Computed values

With rev-vdW-DF2, we obtain for a neutral silver-on-gold antisite defect (AgAu) (site 2 of 2) in SnAgAu6 [P-6m2] (24-atom supercell) (remark: doubtful) an electronic density of states near the Fermi level (within about 0.4 eV) of 0.285 states/eV per atom.

Calculations on In3GaZn8La3 [P-1] (pair in the middle configuration) with SOGGA yield an electronic density of states near the Fermi level (within about 0.4 eV) of 0.426 states/eV per atom.